tetragonal RuBe2Si (#123) by PBEsol → product of bulk resistivity and electron mean free path 14.2 10⁻¹⁶ Ω m², ρ0λ along the optimal transport axis 11.6 10⁻¹⁶ Ω m², resistivity–mean free path product along the least favorable axis 16.0 10⁻¹⁶ Ω m², degree of current spin polarization (negative when minority-spin dominated) 0.00 %